DFT results

At the r2SCAN+U shifted to the HSE06 gap level, FeNbO3F in P21/m shows a RI (589 nm, ⊥ bc plane) of 2.02, a refractive index nb at 589 nm of 2.08 and a refractive index n in the crystallographic c direction at λ = 589 nm of 2.21.
At the r2SCAN shifted to the HSE06 gap + spin-orbit coupling level, Tl2PbOsO6 in R-3 shows an index of refraction at 589 nm for light polarized perpendicular to the c-axis of 2.56 and a refractive index n in the crystallographic c direction at λ = 589 nm of 2.70.
According to r2SCAN+rVV10 shifted to the HSE06 gap, ordered Rb1.5K0.5AgAs in Pm has a 589 nm refractive index for polarization 38° off the c-axis of 2.65, a refractive index n at 52° from [100] (λ = 589 nm) of 3.29 and a refractive index nb at 589 nm of 3.55.
According to r2SCAN+rVV10 shifted to the HSE06 gap, C7H7Cl2N in P21/c has a 589 nm refractive index for polarization 7° off the c-axis of 1.67, a refractive index nb at 589 nm of 1.82 and a refractive index (589 nm, nearly ⊥ bc plane) of 1.90.
At the r2SCAN shifted to the HSE06 gap level, Ac2HfN2Se2 in I4/mmm shows an index of refraction at 589 nm for light polarized perpendicular to the c-axis of 3.06 and a refractive index n in the crystallographic c direction at λ = 589 nm of 2.88.
At the r2SCAN+rVV10 shifted to the HSE06 gap level, C8H12Br4 in P21/c shows a refractive index nb at 589 nm of 1.73, a refractive index n at 24° from [100] (λ = 589 nm) of 1.78 and a 589 nm refractive index for polarization 52° off the c-axis of 1.81.
At the r2SCAN+U shifted to the HSE06 gap level, NiPa2O6 in Pnnm shows a na(589 nm) of 2.05, a refractive index nb at 589 nm of 2.10 and a refractive index n in the crystallographic c direction at λ = 589 nm of 2.10.
According to r2SCAN+U shifted to the HSE06 gap, cesium hexabromouranate(V) in R-3m has an index of refraction at 589 nm for light polarized perpendicular to the c-axis of 1.99 and a refractive index n in the crystallographic c direction at λ = 589 nm of 2.01.
At the r2SCAN+rVV10 shifted to the HSE06 gap level, tetragonal TlS in I4/mcm shows an index of refraction at 589 nm for light polarized perpendicular to the c-axis of 3.64 and a refractive index n in the crystallographic c direction at λ = 589 nm of 3.60.
According to r2SCAN+rVV10 shifted to the HSE06 gap, LiPbSb in P4/nmm has an index of refraction at 589 nm for light polarized perpendicular to the c-axis of 2.73 and a refractive index n in the crystallographic c direction at λ = 589 nm of 7.27.
According to r2SCAN+U shifted to the HSE06 gap, CaNi2(PO4)2 in C2/c has a refractive index n at 43° from [100] (λ = 589 nm) of 1.72, a refractive index at 589 nm in a direction 8° from the b axis of 1.73 and a 589 nm refractive index for polarization 17° off the c-axis of 1.73.
According to r2SCAN shifted to the HSE06 gap, tetragonal Ruddlesden-Popper Sr3Hf2O7 in I4/mmm has an index of refraction at 589 nm for light polarized perpendicular to the c-axis of 1.94 and a refractive index n in the crystallographic c direction at λ = 589 nm of 1.96.
According to r2SCAN+rVV10 shifted to the HSE06 gap, RbPt2Te3 in R-3m has an index of refraction at 589 nm for light polarized perpendicular to the c-axis of 4.04 and a refractive index n in the crystallographic c direction at λ = 589 nm of 2.86.
According to r2SCAN shifted to the HSE06 gap, Ba2Bi2Si4O13 in C2/c has a refractive index (589 nm, nearly ⊥ bc plane) of 1.86, a 589 nm refractive index for polarization 4° off the c-axis of 1.89 and a refractive index nb at 589 nm of 1.89.
At the r2SCAN shifted to the HSE06 gap level, Ba2SnIr3O12 in C2 shows a refractive index nb at 589 nm of 2.33, a 589 nm refractive index for polarization 58° off the c-axis of 2.44 and a refractive index n at 22° from [100] (λ = 589 nm) of 2.09.
At the r2SCAN shifted to the HSE06 gap level, K2S2O5 in P2_1/m shows a refractive index (589 nm, nearly ⊥ ab plane) of 1.57, a refractive index nb at 589 nm of 1.64 and a refractive index n at 5° from [100] (λ = 589 nm) of 1.75.
According to r2SCAN+rVV10 shifted to the HSE06 gap, Na3Pb2PaSe6 in C2/m has a n(589 nm, E ⊥ ab) of 2.63, a refractive index nb at 589 nm of 2.97 and a na(589 nm) of 2.98.
According to r2SCAN shifted to the HSE06 gap, Ruddlesden–Popper K2La2Ti3O10 has an index of refraction at 589 nm for light polarized perpendicular to the c-axis of 2.14 and a refractive index n in the crystallographic c direction at λ = 589 nm of 2.19.
According to r2SCAN+rVV10 shifted to the HSE06 gap, Ge2S5 in P-1 has a 589 nm refractive index for polarization 47° off the c-axis of 2.33, a refractive index at 589 nm in a direction 4° from the b axis of 2.42 and a refractive index n at 30° from [100] (λ = 589 nm) of 2.53.
At the r2SCAN shifted to the HSE06 gap level, Mg2PaPuO8 in Cmmm shows a na(589 nm) of 2.38, a refractive index nb at 589 nm of 2.11 and a refractive index n in the crystallographic c direction at λ = 589 nm of 2.50.
According to r2SCAN+rVV10 shifted to the HSE06 gap, BiGaTe in Pm has a na(589 nm) of 3.85, a refractive index nb at 589 nm of 4.19 and a n(589 nm, E ⊥ ab) of 4.20.
At the r2SCAN+rVV10 shifted to the HSE06 gap level, Rb3Ti3P7S25 in P63 shows an index of refraction at 589 nm for light polarized perpendicular to the c-axis of 2.52 and a refractive index n in the crystallographic c direction at λ = 589 nm of 2.48.
According to r2SCAN shifted to the HSE06 gap, CaCm2S4 in I-42d has an index of refraction at 589 nm for light polarized perpendicular to the c-axis of 2.79 and a refractive index n in the crystallographic c direction at λ = 589 nm of 2.81.
At the r2SCAN+U shifted to the HSE06 gap level, Sr5Ti5O13 in P-1 shows a refractive index at 589 nm in a direction 13° from the b axis of 2.18, a refractive index n at 15° from [100] (λ = 589 nm) of 2.39 and a 589 nm refractive index for polarization 23° off the c-axis of 2.53.